Formula & Symmetry & System & Method & Remark & Result \\
\hline
Cu2In2Se3S & C2 & - & r2SCAN & - & bulk modulus B 64 GPa \\
Os1 Tb1 Te4 Tm4 & Cm & - & r2SCAN+rVV10 & - & D$_{calc}$ 9.07 g/cm3; decomposition energy ΔE$_d$ (compound minus competing phases) 35 meV/atom; DOS(E$_F$) 0.31 per eV per atom \\
Ti2SiN & P63/mmc & compare: mixture & RPBE against the same mixture relaxed again & - & RPBE energy relative to the mixture of competing phases 30 meV/atom \\
SrInF5 & C2/c & electrons & HSE06 + SOC & - & S (900 K, doping 1e+18 cm⁻³) -574 μV K⁻¹; S (900 K, doping 1e+19 cm⁻³) -377 μV K⁻¹; S (900 K, doping 1e+20 cm⁻³) -189 μV K⁻¹ \\
As2 Cd1 K2 Mg1 & P$\bar{4}$m2 & - & r2SCAN+rVV10 & - & electron DOS effective mass 0.14 m_e; N$_c$ at 300 K 1.3e+18 per cm³; CB1–CB2 separation 0.83 eV; effective hole mass 0.59 m_e; m$_{dh}$* 2.8 m_e; N$_v$ at 300 K 1.1e+20 per cm³ \\
Ra2 Se3 Sr1 & P$\bar{3}$m1 & - & HSE06 & - & calculated E$_g$ 2.96 eV \\
Cr1 I1 Te2 & C2/m & - & r2SCAN+rVV10 & - & abs(m$_{spin}$) on Cr (SOC) 3.18 μ_B \\
H6 Na1 Rb2 Rh1 & P$\bar{3}$m1 & - & r2SCAN & - & number of electrons in occupied 4p states per Rb atom 6.0; rubidium 4p band centre (filled states only, valence band top at zero) -10.18 eV; number of electrons in occupied 4d states per Rh atom 8.4; rhodium 4d band centre (filled states only, valence band top at zero) -0.89 eV; number of electrons in occupied 1s states per H atom 1.3; hydrogen 1s band centre (filled states only, valence band top at zero) -1.79 eV \\
Cs2 Pd3 Te4 & Fmmm & - & r2SCAN+rVV10 & - & E_above_hull 0.0 meV/atom; cohesive energy 3.52 eV/atom; D$_{calc}$ 6.18 g/cm3; formation energy per atom including spin-orbit coupling -0.745 eV/atom \\
CrVO2Cl2 & Pmm2 & - & HSE06 & - & maximum magnitude of the atomic-sphere moment μ(Cr) 2.46 μ_B; maximum magnitude of the atomic-sphere moment μ(V) 1.53 μ_B \\
Bi1 Si2 Sr6 & Immm & - & r2SCAN & - & E_above_hull 76 meV/atom; cohesive energy 3.05 eV/atom; D$_{calc}$ 4.04 g/cm3; formation energy per atom including spin-orbit coupling -0.552 eV/atom \\
trigonal La$_2$O$_3$(0001)/Ba$_2$HfS$_4$(001) stack & - & - & r2SCAN+rVV10 with HSE06 band edges & - & valence band offset of La$_2$O$_3$ with respect to Ba$_2$HfS$_4$ -1.11 eV; conduction band offset of La$_2$O$_3$ with respect to Ba$_2$HfS$_4$ 2.54 eV \\
Mg3BN3 & P63/mmc & holes & r2SCAN + SOC & - & maximum power factor per unit relaxation time (PF/τ) at 300 K 15 ×10¹⁰ W/(m K² s); maximum power factor per unit relaxation time (PF/τ) at 600 K 32 ×10¹⁰ W/(m K² s); maximum power factor per unit relaxation time (PF/τ) at 900 K 47 ×10¹⁰ W/(m K² s) \\
Al3 N4 Sc1 & Pm & - & r2SCANh & - & calculated E$_g$ 4.88 eV \\
Ca3 Nb1 O6 & P2$_1$/c & - & r2SCAN & In frozen waves, with the same functional and other k-points, the mode nearest to the one at 319i cm⁻¹ lies at 286i, so that frequency is doubtful; In frozen waves, with the same functional and other k-points, the mode nearest to the one at 130i cm⁻¹ lies at 113i, so that frequency is doubtful & percent change in lattice parameter a per 1% change in volume 0.28; per cent change in b-axis length for a unit-cell volume change of 1 per cent 0.22; relative change in cell parameter c (%) for a relative volume change of 1% 0.47 \\
As2 La1 P1 & Pm & - & HSE06 & - & calculated E$_g$ 0.00 eV \\
Al2 Cu2 Hf1 Ni2 Zr1 & P3m1 & superlattice with 1/1 periodicity & HSE06 & - & formation energy from the elements -0.51 eV/atom \\
A-type Tm$_2$SiO$_5$ & - & - & r2SCAN & - & phonon cut-off frequency ν$_{max}$ 1072 1/cm; highest LO phonon frequency at Γ 1066 1/cm; mean phonon frequency 409 1/cm; T$_D$ derived from the average phonon frequency 785 K; largest phonon band gap 215 1/cm; E$_{ZPE}$ 76.1 meV/atom \\
Ba2 Cu3 O5 & Cmmm & - & r2SCAN and HSE06 & - & static ε$_r$ 12.1 \\
Ba2 La1 O6 Sb1 & Fm$\bar{3}$m & - & r2SCAN & - & calculated direct band gap with SOC 4.94 eV \\
Fe1 Li2 O2 & C2/m & - & r2SCAN+U shifted to the HSE06 gap & - & long-wavelength refractive index 1.87; electronic contribution to the dielectric constant 3.50; real refractive index (589 nm) 1.91; double refraction at long wavelengths 0.035; birefringence value (Δn) at λ = 589 nm 0.038; Abbe number 30 \\
TiNiCu2 & P4/nmm & - & TM & doubtful: it includes the strain energy of another functional's geometry & formation energy from the elements -0.17 eV/atom \\
Pd3 Ti1 Zr2 & Cmmm & - & r2SCAN & - & number of electrons in occupied 4d states per Zr atom 3.0; zirconium 4d band centre (filled states only, Fermi level at zero) -2.14 eV; number of electrons in occupied 3d states per Ti atom 2.7; titanium 3d band centre (filled states only, Fermi level at zero) -2.39 eV; number of electrons in occupied 4d states per Pd atom 9.2; palladium 4d band centre (filled states only, Fermi level at zero) -3.90 eV \\
As1 Eu2 P3 Rh4 & Amm2 & - & PET-OMat-S (machine-learned potential) & - & Voigt–Reuss–Hill shear modulus 48.74 GPa; modulus of elasticity (Hill average) 121.7 GPa; ν (Hill average) 0.248; aggregate compressional wave velocity V$_P$ 4.106 km/s; S-wave velocity of the polycrystalline material 2.376 km/s; Debye temperature from elastic wave velocities 305.4 K \\
Au4 Y2 Zn1 & C2/m & - & r2SCAN & - & Re ε$_r$ at 633 nm wavelength -0.61; imaginary permittivity ε″ at 633 nm 20 \\
Ag1 Co1 H6 Li2 & P$\bar{3}$m1 & - & r2SCAN & - & size of the H NMR quadrupolar coupling C$_Q$ 0.067 MHz; highest NQR transition frequency for H 0.055 MHz \\
TiPd2Bi & P4/mmm & - & r2SCAN & - & bulk modulus B 119 GPa \\
Ag4 In1 Zn4 & I4/mmm & - & r2SCAN & - & formation energy from the elements 0.01 eV/atom \\
Co1 Fe3 Ta2 & P6$_3$/mmc & - & r2SCAN & - & abs(m$_{spin}$) on Ta (SOC) 0.17 μ_B; abs(m$_{spin}$) on Fe (SOC) 2.46 μ_B; abs(m$_{spin}$) on Co (SOC) 1.77 μ_B; net spin magnetic moment including spin–orbit interaction 8.17 μB per formula unit \\
Co2 Nd1 Si2 & I4/mmm & (001) slab, another termination, nonmagnetic calculation & r2SCAN & - & surface formation energy 1.76 J m-2 \\
amorphous Ta48La30Y13Si9 oxide & - & - & r2SCAN+rVV10 & a learned potential made the glass & material density 6.897 g/cm3; modulus of elasticity 99.0 GPa; avg. CN of cations 6.40; average bond length 2.213 Å; ΔE$_{form}$ -3.40 eV/atom \\
CaFe2O4-type BaDy$_2$S$_4$ & - & - & HSE06 & 4f levels left out & calculated E$_g$ 2.58 eV \\